DFT results

Crystal, Symmetry, Method, Result
La(SeO3)F, P21/c, r2SCAN meta-GGA, elastic constant (C11) 166 GPa; elastic constant (C12) 33.2 GPa; elastic constant (C13) 33.6 GPa; elastic constant (C22) 110 GPa; elastic constant (C23) 20.1 GPa; elastic constant (C33) 96.7 GPa
InPS4, C2/m, r2SCAN+rVV10, elastic constant (C46) -1.4 GPa
Ti₂Nb₃B₆, Cmmm, r2SCAN meta-GGA, elastic constant (C44) 225 GPa; elastic constant (C55) 261 GPa; elastic constant (C66) 213 GPa
ScNb₂Mn₉, C2/m, r2SCAN meta-GGA, elastic constant (C44) 58.7 GPa; elastic constant (C55) 71.8 GPa; elastic constant (C66) 78.6 GPa; elastic constant (C15) -1.9 GPa; elastic constant (C25) -4.5 GPa; elastic constant (C35) -8.1 GPa